DFT results

We ran r²SCAN on ZnC₄H₄Se₃S in P1, No. 1 and found that its volumetric mass density is 2.699 g/cm3, its average nearest-neighbor distance is 1.471 Å, its lattice constant a is 5.971 Å, its lattice parameter b is 6.092 Å, its cell parameter along the c axis is 7.677 Å and its mean shortest distance from S to any other atom is 1.672 Å. We ran r2SCAN with HSE06 band edges on an O_F center in cotunnite-type calcium fluoride (multiplicity 4, Wyckoff letter c, fractional position 0.48, 0.25, 0.84) and found that its ZPL of the conduction-band-to-defect transition (initial charge state 0) is 5.77 eV, its relaxation energy for electron capture in charge state 0 is 2.05 eV, its mean phonon energy E_ph for capture of an electron by the 0 charge state is 41 meV, its lower bound on the Huang–Rhys factor S for electron capture in charge state 0 is 49.6, its classical nonradiative multiphonon (NMP) barrier for electron capture in charge state 0 is 1.69 eV and its PL peak position for radiative electron capture by the 0 charge state is 3.72 eV. Experiment gives Fe3O4 (Fd-3m) a Debye temperature of 314 K (300 to 800 K, effective value for Fe on octahedral B site only, from recoil-free fraction, Mössbauer line areas). Experiment gives Fe3O4 (magnetite, Fd-3m) a longitudinal speed of sound of 7400 m/s (average over directions). Experiment gives Fe3O4 (magnetite, inverse spinel, Fd-3m) a transverse speed of sound of 3407 m/s, or 3.407 km/s (single crystal, isotropic average from single-crystal constants, GHz ultrasonic interferometry). We ran r2SCAN+U on iron(II,III) oxide in Cmcm, No. 63 and found that its Pugh's ductility index (B/G) is 2.47, its speed of sound (longitudinal) is 7.38 km/s, its transverse acoustic velocity is 3.79 km/s, its average sound velocity is 4.24 km/s, its Debye temperature θ_D is 589 K and its amorphous limit of the lattice thermal conductivity is 1.8 W/mK. We ran r²SCAN on BaIn₂Ge in Cmcm, No. 63 and found that its main component V_zz of the EFG tensor at Ba is 1.61 ×10²¹ V/m², its asymmetry parameter of the electric field gradient at Ba is 0.69, its Ba quadrupolar coupling constant C_Q (absolute value) is 9.20 MHz, its max. NQR freq. (Ba) is 4.95 MHz, its main component V_zz of the EFG tensor at Ge is 2.85 ×10²¹ V/m² and its asymmetry parameter of the electric field gradient at Ge is 0.20. When AcLuO₃ in Cm, No. 8 is calculated with HSE06 (remark: doubtful: the cell's symmetry or starting geometry may have kept it from a lower structure), the formation energy referenced to the P3̄m1 phases of Ac₂O₃ and Lu₂O₃ is 92.20 meV per atom. When a Tm_Ba center in pabstite (BaSnSi₃O₉) is calculated with HSE06 (remark: 4f levels left out), the (+/−) CTL above the VBM is 4.33 eV and the (+/−) CTL below the CBM is 1.47 eV. When Ta5W4Pt in P4/mmm is calculated with r²SCAN, the Ta-5d N(E_F) per eV per Ta atom is 0.47, the W-5d N(E_F) per eV per W atom is 0.49 and the Pt-5d N(E_F) per eV per Pt atom is 0.40. We ran r2SCAN+rVV10 on ZnPt₃O₈ in R3̄m, No. 166 and found that its shear modulus is 42.8 GPa, its elastic modulus (E) is 110 GPa, its negative ratio of transverse to axial strain is 0.29, its volumetric mass density is 9.30 g/cm3, its K is 57.0 GPa and its universal anisotropy factor A_U is 6.4. When FeIn₂TeSe₃ in P1, No. 1 is calculated with r2SCAN+rVV10, the 11 component of the elastic stiffness tensor in Voigt notation is 43.2 GPa, the 12 component of the elastic stiffness tensor in Voigt notation is 27.6 GPa, the 13 component of the elastic stiffness tensor in Voigt notation is 28.5 GPa, the 22 component of the elastic stiffness tensor in Voigt notation is 48.5 GPa, the 23 component of the elastic stiffness tensor in Voigt notation is 26.7 GPa and the 33 component of the elastic stiffness tensor in Voigt notation is 45.3 GPa. We ran r²SCAN on SnSi2O6 in C2/c (at 600 K) and found that its lattice thermal conductivity along the a axis within a single 100 nm grain is 3.7 W/mK, its lattice thermal conductivity along the b axis within a single 100 nm grain is 3.7 W/mK and its c-axis κ_ph within one 100 nm crystallite is 6.3 W/mK. We ran HSE06 on the (Mo_In–V_In) defect complex in c-indium oxide (remark: the host may rearrange around Mo_In–v_In(+3)) and found that its M_tot (q = +3) is 1 Bohr magnetons. We ran r2SCAN+rVV10 on CaNi₄Bi₁₂ in Im3̄, No. 204 and found that its computed electronic band gap E_g with SOC included is 0.00 eV. We ran r²SCAN on Li2MgC2O6 in R-3m and found that its ΔH_f is -2.01 eV/atom. We ran HSE06 on MgNiBr4 in R-3m and found that its computed E_gap is 3.52 eV. We ran r²SCAN on HfP2 in I4/mcm and found that its real part of the relative permittivity at 633 nm is 14 and its imaginary part of the dielectric function at 633 nm is 9.0. We ran r²SCAN on Mg6AgAu5 in Cmmm and found that its first-neighbor distance r(Mg–Au) is 2.79 Å and its first-neighbor distance r(Mg–Ag) is 2.86 Å. When the (010) surface of Hf₂Mo₃Ge₄ in P2₁/c, No. 14 (thickness t = 10.2 Å) is calculated with HISS (remark: doubtful: it includes the strain energy of another functional's geometry), the surface energy σ is 1.92 J m⁻². We ran r2SCAN+SOC on mobile electrons in hR3-calcium disilicide (remark: The undoped crystal's own electrons and holes change the coefficient by 10 μV/K or more up to 10²¹ per cm³ at 300 K, up to 10²¹ at 600 K and up to 10²¹ at 900 K, and the second set's often at heavier doping and lower temperature too. Those values hang on the overlap, and on giving electrons and holes the same relaxation time. r2SCAN can close a real gap) and found that its thermopower at 900 K for a doping level of 1e+18 cm⁻³ is -61 μV K⁻¹, its thermopower at 900 K for a doping level of 1e+19 cm⁻³ is -61 μV K⁻¹, its thermopower at 900 K for a doping level of 1e+20 cm⁻³ is -64 μV K⁻¹ and its thermopower at 900 K for a doping level of 1e+21 cm⁻³ is -73 μV K⁻¹. When a Cᵢ center in amorphous Y₂O₃ (⟨…⟩ over sites) is calculated with HSE06 (remark: this method missed its lab check; a learned potential made the glass), the vertical defect level above E_v, charge state -3 to -2 is 2.24 eV, the energy separation from the vertical -3 → -2 level up to the conduction band edge is 2.92 eV, the vertical defect level above E_v, charge state -3 to -4 is 4.81 eV, the energy separation from the vertical -3 → -4 level up to the conduction band edge is 0.34 eV, the vertical defect level above E_v, charge state -4 to -3 is 2.89 eV and the energy separation from the vertical -4 → -3 level up to the conduction band edge is 2.26 eV. When LaAl₃Ge₂ in P6₃/mmc, No. 194 is calculated with r²SCAN, the main component V_zz of the EFG tensor at La is -4.36 ×10²¹ V/m², the asymmetry parameter of the electric field gradient at La is 0.00, the La quadrupolar coupling constant C_Q (absolute value) is 21.7 MHz, the max. NQR freq. (La) is 4.66 MHz, the main component V_zz of the EFG tensor at Ge is -6.70 ×10²¹ V/m² and the asymmetry parameter of the electric field gradient at Ge is 0.00. When the (112̄0) surface of ZrInSeS in R3m, No. 160 (thickness t = 7.2 Å) is calculated with optB86b-vdW, the density of electronic states g(E) within roughly 0.2 eV on either side of the Fermi level is 0.419 states/eV per atom. When F-43m AlAs(100) on Pnnm In4Se3(010) is calculated with r2SCAN+rVV10 with HSE06 band edges, the valence band offset E_v(AlAs) − E_v(In₄Se₃) is -1.44 eV and the conduction band offset E_c(AlAs) − E_c(In₄Se₃) is -0.08 eV. When Pna21 ZnSiN2(010) on Pnma Sr2Si(100) is calculated with r2SCAN+rVV10, the work of separation W_sep is 1.79 J m⁻², the shortest nearest-neighbour distance across the interface is 2.18 Å and the interface dipole (ID) is 2.63 eV. When Na3PaPu2N6 in C2/m is calculated with r²SCAN, the maximum local spin magnetic moment μ_spin within a sphere is 3.10 Bohr magnetons.